Computed values

According to DFT-PBEsol, AuIn$_{3}$Pd$_{2}$ (P$\bar{3}$m1, trigonal) has a unit-cell volume (Z = 1) of 107.7 Å³. According to PET-OMAD-S (machine-learned potential), RhTi$_{5}$ (P4/mmm, tetragonal) has a unit-cell volume (Z = 1) of 94.70 Å³. According to PET-MAD-S 1.6 (machine-learned potential), simple cubic Ge (Pm-3m) has a unit-cell volume (1 atom) of 19.13 Å³. According to r2SCAN+rVV10, BaO$_{4}$Zn$_{3}$ (I$\bar{4}$2m, tetragonal) has a unit-cell volume (Z = 2) of 217.1 Å³. According to DFT-r2SCAN, Ba3Ga3Ge2SbO14 (P321) has a unit-cell volume of 336.0 Å³, a number of atoms in the cell of 23 and a volume per atom of 14.61 Å³. According to DFT-r2SCAN, Ga32As7P24Cl (P-43m) has a unit-cell volume of 1338 Å³ and a number of formula units Z of 1. According to DFT-PBEsol, As$_{4}$HgMgSn$_{2}$ (I$\bar{4}$, tetragonal) has a unit-cell volume of 445.9 Å³, a number of formula units Z of 2 and a volume per atom of 27.87 Å³. At the PET-OMat-S (machine-learned potential) level, CoP6Te2 (P-62m) (remark: doubtful: it relaxed to a cell whose proportions differ from the given one's by over 8%) shows a unit-cell volume (Z = 1) of 196.1 Å³. At the r2SCAN+D3(BJ)-ATM level, ClLuO$_{4}$P$_{2}$ (P4/mmm, tetragonal) shows a unit-cell volume (8 atoms) of 100.1 Å³. According to DFT-PBEsol, cadmium silicon diphosphide (CdSiP$_{2}$) (R3m, rhombohedral) has a unit-cell volume (hexagonal axes, 12 atoms) of 258.2 Å³. At the r2SCAN+D3(BJ) level, 1T-PtS2 (P-3m1) shows a unit-cell volume of 55.49 Å³ and a number of formula units Z of 1. According to DFT-PBE, Pb$_{2}$Te$_{3}$Zn (P$\bar{3}$m1, trigonal) has a unit-cell volume (Z = 1) of 188.1 Å³ and a volume per atom of 31.36 Å³. According to DFT-r2SCAN, Hg$_{5}$SeSnTe$_{5}$ (Pm, monoclinic) has a unit-cell volume (Z = 1) of 349.2 Å³. According to PET-OMat-S (machine-learned potential), Pd3FePt4 (P4/mmm) has a unit-cell volume of 120.5 Å³ and a number of formula units Z of 1. At the DFT-PBEsol level, BiHf$_{2}$NaO$_{6}$ (C2/m, monoclinic) shows a unit-cell volume of 329.3 Å³, a number of formula units Z of 2 and a volume per atom of 16.47 Å³. According to DFT-PBEsol, Cd$_{4}$S$_{4}$SeZn (Imm2, orthorhombic) has a unit-cell volume of 482.8 Å³ and a number of formula units Z of 2. According to DFT-HSE06, Zr3V3C2N4 (P3m1) has a unit-cell volume of 124.1 Å³ and a number of formula units Z of 1. At the DFT-r2SCAN level, lutetium oxide bromide (LuOBr) (P4/nmm, tetragonal) shows a unit-cell volume (6 atoms) of 121.5 Å³ and a volume per atom of 20.24 Å³. According to revTPSS, Au$_{2}$Hf (I4/mmm, tetragonal) has a unit-cell volume of 107.5 Å³, a number of atoms in the cell of 6 and a volume per atom of 17.92 Å³. At the r2SCAN+D3(BJ)-ATM level, ordered CuGa$_{0.5}$Al$_{0.5}$O$_{2}$ (P$\bar{3}$m1, trigonal) shows a unit-cell volume (8 atoms) of 82.52 Å³ and a volume per atom of 10.32 Å³. According to PET-OMat-S (machine-learned potential), Nb$_{2}$PdS$_{4}$ (P$\bar{1}$, triclinic) has a unit-cell volume (Z = 1) of 124.3 Å³. According to PET-MAD-S 1.6 (machine-learned potential), ordered Y$_{3}$CuAl$_{0.5}$In$_{1.5}$ (I4mm, tetragonal) has a unit-cell volume (24 atoms) of 579.7 Å³. According to DFT-HSE06, C$_{3}$NbTa$_{2}$ (C2/m, monoclinic) has a unit-cell volume (12 atoms) of 132.2 Å³. According to WC, ordered Ga$_{0.25}$Al$_{0.75}$Sb (Pmm2, orthorhombic) has a unit-cell volume (8 atoms) of 231.6 Å³.